Calculated properties

r2SCAN+U predicts that the CaNiP2O7 (100) surface in P-1 (terminated by O over O) has a displacement of surface oxygen atoms away from the middle of the slab of -0.36 angstrom. HSE06 hybrid DFT gives a neutral Sn vacancy (13-fold site) in Nb2Ru3Sn2 in R3m (28-atom cell) a calculated widest DOS gap near the Fermi level EF of 0.319 eV and a calculated occupied-unoccupied gap of 0.091 eV. r2SCAN+rVV10 gives Sb4O6I in C2/m a Sb 5s partial density of states at the Fermi level per eV per Sb atom of 0.17, a Sb 5p partial density of states at the Fermi level per eV per Sb atom of 0.098, an O 2p partial density of states at the Fermi level per eV per O atom of 0.15 and an I 5p partial density of states at the Fermi level per eV per I atom of 0.75. GGA-PBEsol gives Zr2Al in Cmcm a cell volume per atom of 20.0 Å³/atom.